zircon-type NbBO<sub>4</sub>(100) on a cubic rubidium selenide (111) substrate / r2SCAN+rVV10 / work of separation per unit area: 0.27 J/m^2 / minimum distance across the interface d<sub>min</sub>: 2.88 angstrom / interfacial dipole energy: 2.23 eV
X<sub>1</sub>-La<sub>2</sub>SiO<sub>5</sub>(100) on a tetragonal tin dioxide (110) substrate, lattice match 2 / r2SCAN+rVV10 / work of separation per unit area: 1.31 J/m^2 / minimum distance across the interface d<sub>min</sub>: 2.00 angstrom / interfacial dipole energy: -2.38 eV
P4/mmm BaNb4O6(001) on Pm-3m MgAg(100) / r2SCAN+rVV10 / work of separation per unit area: 1.25 J/m^2 / minimum distance across the interface d<sub>min</sub>: 2.10 angstrom / work function difference (film minus the substrate): -0.46 eV
Cmcm Nb2B3(010) on R-3m RbHoS2(11-20) / r2SCAN+rVV10 (remark: this method failed a lab check: work of separation) / work of separation per unit area: 1.41 J/m^2
tantalum nitride (10-11) (P-62m) on an orthorhombic nickel germanide (001) substrate / r2SCAN+rVV10 / work of separation per unit area: 2.47 J/m^2 / minimum distance across the interface d<sub>min</sub>: 1.88 angstrom / work function difference (film minus the substrate): -0.495 eV
rhombohedral Ba<sub>2</sub>BiSbO<sub>6</sub>(10-14) on a cubic HfPdSn(110) substrate / r2SCAN+rVV10 / work of separation per unit area: 2.75 J/m^2 / minimum distance across the interface d<sub>min</sub>: 1.92 angstrom / interfacial dipole energy: -0.94 eV
monoclinic strontium dialuminate (100) on an orthorhombic OsAs<sub>2</sub>(010) substrate / r2SCAN+rVV10 / work of separation per unit area: 0.75 J/m^2 / minimum distance across the interface d<sub>min</sub>: 2.29 angstrom / interfacial dipole energy: -1.06 eV
Fm-3m CaF2(111) on I41/amd ZrSiO4(100) / r2SCAN+rVV10 / work of separation per unit area: 1.21 J/m^2 / minimum distance across the interface d<sub>min</sub>: 2.03 angstrom / interfacial dipole energy: -0.80 eV